Simulation summary

Task: estimate the HSE06 result for O_i in a-GaO (atomic ratio Ga:O = 40:60) (averaged over sites) (remark: this method missed its lab check; a learned potential made the glass; often inside a band).
Answer: ε_vert(-1→-2) − E_VBM 3.97 eV and unrelaxed charge transition level, energy below E_CBM, -1 → -2 in the -1 geometry -0.23 eV

Q: What does r2SCAN give for K3Ta3O6(BO3)2 (space group P-62m) (remark: signs depend on the cell's orientation)?
A: The Pockels tensor component r11 is -0.87 pm/V.

Task: estimate the r2SCAN result for Hf1 P3 Rh6 Si1 (space group P-6, #174).
Answer: E_f -0.92 eV/atom

Q: What does PBEsol+D3(BJ) give for BAl3P3Sb (space group Amm2)?
A: The orientationally averaged effective hole mass (harmonic average) is 0.287 m0.

Q: What does r2SCAN+DMFT at 600 K with a fixed double counting give for Pd5 Sc4 Sr1 (space group P4/mmm, #123)?
A: The percentage of magnetic-ion-derived states at the poorer edge of the DMFT gap Eg, reported as 0 if Eg is zero or set by a wide band is 0.00 %.

Q: What does r2SCAN give for Cs1 F6 Na1 Se1 (space group P312, #149)?
A: The n-type DOS effective mass is 2.0 m0, the conduction-band effective DOS at 300 K is 7.1e+19 cm⁻³, the gap to the next-higher conduction band is 0.29 eV, the hole effective mass is 13 m0, the hole density-of-states effective mass is 12 m0 and the effective density of states in the valence band at 300 K is 1.1e+21 cm⁻³.

Task: estimate the HSE06 result for Ca2 In2 O5 (space group I-42m, #121).
Answer: effective mass of electrons 0.34 m0

Q: What does PET-MAD-S 1.6 (machine-learned potential) give for Cd1 Pb2 Se4 Sn1 (space group Cmmm, #65) (remark: without LO-TO splitting)?
A: The top zone-centre optical mode is 156 cm-1.